DFT results

- LiSi₃BO₈ (space group No. 1): r2SCAN average volume per atom 11.4 Å³ per atom
- garnet Y₃Al₅O₁₂, Ga hopping between interstitial positions, q = +1: r2SCAN 3D migration barrier 0.51 eV
- AgSc(CO₃)₂ (space group No. 15): r2SCAN 44 component of the elastic stiffness tensor in Voigt notation 0.6 GPa, 55 component of the elastic stiffness tensor in Voigt notation 55.1 GPa, 66 component of the elastic stiffness tensor in Voigt notation 69.8 GPa, 15 component of the elastic stiffness tensor in Voigt notation 11.2 GPa, 25 component of the elastic stiffness tensor in Voigt notation 0.4 GPa, 35 component of the elastic stiffness tensor in Voigt notation 44.9 GPa
- Sr₃EuRhO₆ (space group No. 167): r2SCAN and HSE06 band center of the strongest IR absorption 461 cm⁻¹, integrated molar absorption coefficient of the strongest IR band 1441 km/mol, summed IR intensity ΣI_IR 6442 km/mol, largest ωLO among the polar modes 593 cm⁻¹
- monolayer PtS2 on Co(0001): r2SCAN+rVV10 ideal work of separation (unrelaxed) 1.64 J/m2, out-of-plane spacing between the 2D layer and the electrode 2.07 Å, work function Φ of the contact 5.18 eV, shift of the vacuum level caused by the 2D overlayer 0.137 eV
- SrRu2O6 (space group P-31m), Ru 3d5/2 core level: HSE06 EB measured from E_VBM 280.54 eV
- Na2Dy2B2TeO10 (space group P21/c): r2SCAN ratio of bulk to shear moduli (K/G) 2.27, speed of sound (longitudinal) 5.61 km s⁻¹, transverse acoustic velocity 2.96 km s⁻¹, Debye-averaged speed of sound 3.31 km s⁻¹, characteristic Debye temperature Θ 429 K, κL,min 1.2 W/(m·K)
- β-TeO₃(011̄2) on monoclinic ScTaO₄(010): r2SCAN+rVV10 work of separation per unit area 1.91 J/m2, shortest interatomic distance across the interface 1.94 Å, dipole-induced potential shift at the interface 2.03 eV
- MgMoIr₂ (space group No. 123): PBEsol orientation-averaged ρλ product 7.758 10⁻¹⁶ Ω m², in-plane ρλ product 7.915 10⁻¹⁶ Ω m², (ρλ)_c 7.460 10⁻¹⁶ Ω m², isotropic Poisson ratio (VRH) 0.255, longitudinal wave velocity of the polycrystalline aggregate 5.098 km s⁻¹, vt (polycrystal) 2.923 km s⁻¹
- Sc2Cr4Ga3C3 (space group C2/c): r2SCAN Sc 3d partial density of states at the Fermi level per eV per Sc atom 0.26, Cr 3d partial density of states at the Fermi level per eV per Cr atom 0.63, Ga 4s partial density of states at the Fermi level per eV per Ga atom 0.022, Ga 4p partial density of states at the Fermi level per eV per Ga atom 0.15, C 2p partial density of states at the Fermi level per eV per C atom 0.13
- Ta2MoPd9 (space group P4/mmm), +2.4% biaxial strain in the (001) plane: MACE-MPA-0 (machine-learned potential) E_strain 14.21 meV atom⁻¹, half-trace of the in-plane stress tensor (compression negative) 5.614 GPa
- anatase TiO₂, Al_Ti–Y_Ti pair: r2SCAN (remark: the host may rearrange around Y_Ti(+1)) binding energy Eb (> 0 is attractive) for Al_Ti⁻ + Y_Ti⁺ ⇌ (Al_Ti–Y_Ti)⁰ 0.52 eV
- N₅₄Si₄₆ glass (3.144 g/cm3): r2SCAN (remark: a learned potential made the glass) static dielectric constant 9.76
- Ti₄Cr₂AlSn (space group No. 47): r2SCAN magnetization M 0.00 μB/atom
- K2LiBi (space group Cmcm): PET-MAD-S 1.6 (machine-learned potential) K0 13 GPa
- Tl₂AsBi (space group No. 122), -1.2% biaxial strain in the (110) plane: r2SCAN lattice parameter a 6.603 Å, c lattice constant 12.90 Å, density 8.182 g cm⁻³, average nearest-neighbor distance ⟨dNN⟩ 2.779 Å, shortest center-to-vertex distance in the Bi coordination polyhedron 2.952 Å, longest Bi–neighbour distance in the first coordination sphere 2.971 Å